We ran r2SCAN+SOC on holes in rhombohedral Sc6TeO12 [R-3] and found that its maximum power factor per unit relaxation time (PF/τ) at 300 K is 19 ×10¹⁰ W/(m K² s), its maximum power factor per unit relaxation time (PF/τ) at 600 K is 24 ×10¹⁰ W/(m K² s) and its maximum power factor per unit relaxation time (PF/τ) at 900 K is 26 ×10¹⁰ W/(m K² s).
When tetragonal Be2Co [I4/mmm] is calculated with r2SCAN, the atomic volume is 8.3 Å3/atom.
We ran r2SCAN+rVV10 on monoclinic Rb4GeP4S12 [C2/c] and found that its ΔH_f is -0.81 eV/atom.
When cubic Cu4ZrMg [F-43m] is calculated with PBEsol, the DOS near E_F (about ±0.2 eV) is 0.442 states/eV per atom, the G_Hill is 63.20 GPa, the polycrystalline Young's modulus (Hill) is 163.4 GPa, the stiffness matrix element C11 is 196.4 GPa, the stiffness matrix element C12 is 98.63 GPa and the stiffness matrix element C44 is 75.02 GPa.
When monoclinic CoInK2O4 [Cm] is calculated with LDA+U, the highest spin moment of any atom is 1.895 μB.
We ran HSE06 on tetragonal CuLiO [I4/mmm] and found that its high-frequency dielectric constant is 4.54, its refraction index is 2.13, its linear birefringence is 0.098, its sub-bandgap reflectance is 0.131 and its α_el is 4.35 Å³ per formula unit.
We ran r2SCAN+U on orthorhombic NbCoBa4O8 [Cmmm] and found that its single-crystal elastic constant C44 is 40.2 GPa, its single-crystal elastic constant C55 is 51.9 GPa and its single-crystal elastic constant C66 is 39.8 GPa.
When Sn3Si7 [I-4m2] (+1.5% uniaxial strain along [110]) is calculated with PBEsol (remark: doubtful: the average over energy may be far from the value at the Fermi level itself, and can even change the other way), the DOS near E_F (about ±0.2 eV) is 0.146 states/eV per atom.
We ran HSE06 on a (11-23)-oriented surface of huntite-type terbium iron borate (O-terminated, with 2 O beneath, from the bulk band edges) (remark: 4f levels left out) and found that its surface ionization potential (IP) is 7.78 eV.
We ran r2SCAN+rVV10 on orthorhombic AlYSe3 [Cmc2_1] and found that its atomic volume is 27.4 Å3/atom.
We ran r2SCAN on ScSi [Pnma] and found that its atomic volume is 18.1 Å3/atom.
When C7H13N5 [P-1] is calculated with r2SCAN+rVV10, the m*_DOS (electrons) is 9.2 m₀, the CB effective density of states at 300 K is 7.1e+20 per cm³, the spacing of the two lowest CBs is 0.02 eV, the valence-band hole effective mass is 6.6 m₀, the valence band DOS mass is 7.2 m₀ and the 300 K effective density of valence-band states N_V is 4.9e+20 per cm³.